Simulation summary

Within r2SCAN+rVV10, C18H30Br2N6O8 (P-1) is found to have an occupation n_2p per C atom of 2.5, an occupied C 2p band centre relative to the VBM of -5.40 eV, an occupation n_1s per H atom of 0.5, an occupied H 1s band centre relative to the VBM of -6.20 eV, an occupation n_2p per O atom of 4.9 and an occupied O 2p band centre relative to the VBM of -3.45 eV.

Within r2SCAN, BaGaSnH (barium gallium tin hydride) (P3m1) is found to have an occupation n_5p per Ba atom of 6.0, an occupied Ba 5p band centre relative to the VBM of -13.69 eV, an occupation n_4s per Ga atom of 1.1, an occupied Ga 4s band centre relative to the VBM of -6.97 eV, an occupation n_4p per Ga atom of 2.3 and an occupied Ga 4p band centre relative to the VBM of -3.36 eV.

Within r2SCAN, Ag₂Nb₃AsS₆ (Amm2) is found to have an occupation n_4d per Ag atom of 9.8, a mean energy of the filled silver 4d states measured from the Fermi level of -3.77 eV, an occupation n_4d per Nb atom of 4.1, an occupation n_4s per As atom of 1.9, a mean energy of the filled arsenic 4s states measured from the Fermi level of -9.72 eV and an occupation n_4p per As atom of 3.5.

Within r2SCAN+rVV10, CsLi₂BrCl₂ (Cmcm) is found to have an occupation n_5p per Cs atom of 6.0, an occupied Cs 5p band centre relative to the VBM of -6.04 eV, an occupation n_4p per Br atom of 5.7, an occupied Br 4p band centre relative to the VBM of -1.09 eV, an occupation n_3p per Cl atom of 5.8 and an occupied Cl 3p band centre relative to the VBM of -0.91 eV.

Within r2SCAN+rVV10, NiNSe (P2₁/c) is found to have an occupation n_3d per Ni atom of 8.8, a mean energy of the filled nickel 3d states measured from the Fermi level of -2.42 eV, an occupation n_2p per N atom of 3.0, a mean energy of the filled nitrogen 2p states measured from the Fermi level of -7.70 eV, an occupation n_4p per Se atom of 4.4 and a mean energy of the filled selenium 4p states measured from the Fermi level of -4.59 eV.

Within r2SCAN, the Ni-Cu compound Ni₅Cu (P4/mmm) is found to have an occupation n_3d per Ni atom of 8.8, a mean energy of the filled nickel 3d states measured from the Fermi level of -2.30 eV, an occupation n_3d per Cu atom of 9.8 and a mean energy of the filled copper 3d states measured from the Fermi level of -3.05 eV.

Rb2Li2CeS4 (C2/m) was studied in r2SCAN+rVV10, where its occupation n_4p per Rb atom equals 6.0, its occupied Rb 4p band centre relative to the VBM equals -10.03 eV, its occupation n_5d per Ce atom equals 2.2, its occupation n_4f per Ce atom equals 1.0, its occupied Ce 4f band centre relative to the VBM equals -0.60 eV and its occupation n_3p per S atom equals 4.9.

Au₇P₁₀I (P-62m) was studied in r2SCAN, where its occupation n_5d per Au atom equals 9.6, its occupied Au 5d band centre relative to the VBM equals -3.88 eV, its occupation n_3p per P atom equals 3.5, its occupation n_5p per I atom equals 5.5 and its occupied I 5p band centre relative to the VBM equals -1.72 eV.

In₂SnBr₂Cl₂ (C2/m) was studied in r2SCAN+rVV10, where its occupation n_5s per In atom equals 1.9, its occupied In 5s band centre relative to the VBM equals -2.68 eV, its occupation n_5p per In atom equals 0.8, its occupation n_5s per Sn atom equals 1.9, its occupied Sn 5s band centre relative to the VBM equals -5.22 eV and its occupation n_5p per Sn atom equals 1.4.

Within r2SCAN, the Co-Zn compound Co₃Zn₅ (Fmmm) is found to have an occupation n_3d per Co atom of 8.0, a mean energy of the filled cobalt 3d states measured from the Fermi level of -2.40 eV, an occupation n_3d per Zn atom of 10 and a mean energy of the filled zinc 3d states measured from the Fermi level of -7.85 eV.

Within r2SCAN+rVV10, Hf3Te2 (I4/mmm) is found to have an occupation n_5d per Hf atom of 3.1, a mean energy of the filled hafnium 5d states measured from the Fermi level of -1.93 eV, an occupation n_5s per Te atom of 1.7, a mean energy of the filled tellurium 5s states measured from the Fermi level of -12.17 eV, an occupation n_5p per Te atom of 4.3 and a mean energy of the filled tellurium 5p states measured from the Fermi level of -3.78 eV.

Within r2SCAN, the Hf-Ni-Au compound HfNi₄Au (F-43m) is found to have an occupation n_5d per Hf atom of 3.2, a mean energy of the filled hafnium 5d states measured from the Fermi level of -3.04 eV, an occupation n_3d per Ni atom of 8.9, a mean energy of the filled nickel 3d states measured from the Fermi level of -1.93 eV, an occupation n_5d per Au atom of 9.6 and a mean energy of the filled gold 5d states measured from the Fermi level of -5.24 eV.

IrTeSe₂ (P1) was studied in r2SCAN, where its occupation n_5d per Ir atom equals 7.8, its mean energy of the filled iridium 5d states measured from the Fermi level equals -3.22 eV, its occupation n_5s per Te atom equals 1.9, its mean energy of the filled tellurium 5s states measured from the Fermi level equals -11.92 eV, its occupation n_5p per Te atom equals 3.9 and its mean energy of the filled tellurium 5p states measured from the Fermi level equals -3.92 eV.

the Sc-Ru-Pd-In compound Sc₄Ru₂PdIn (R-3m) was studied in r2SCAN, where its occupation n_3d per Sc atom equals 1.8, its mean energy of the filled scandium 3d states measured from the Fermi level equals -2.09 eV, its occupation n_4d per Ru atom equals 7.5, its mean energy of the filled ruthenium 4d states measured from the Fermi level equals -1.98 eV, its occupation n_4d per Pd atom equals 9.2 and its mean energy of the filled palladium 4d states measured from the Fermi level equals -3.90 eV.

Within r2SCAN, Y₂Ir₄ZnGe₃ (yttrium iridium zinc germanide) (P-4m2) is found to have an occupation n_4d per Y atom of 2.0, a mean energy of the filled yttrium 4d states measured from the Fermi level of -2.96 eV, an occupation n_5d per Ir atom of 8.2, a mean energy of the filled iridium 5d states measured from the Fermi level of -3.05 eV, an occupation n_3d per Zn atom of 9.9 and a mean energy of the filled zinc 3d states measured from the Fermi level of -7.50 eV.

Within r2SCAN, the Zr-Rh-Ga compound Zr₂RhGa₈ (P4/mmm) is found to have an occupation n_4d per Zr atom of 3.3, a mean energy of the filled zirconium 4d states measured from the Fermi level of -2.89 eV, an occupation n_4d per Rh atom of 8.4, a mean energy of the filled rhodium 4d states measured from the Fermi level of -3.50 eV, an occupation n_4s per Ga atom of 1.0 and a mean energy of the filled gallium 4s states measured from the Fermi level of -6.97 eV.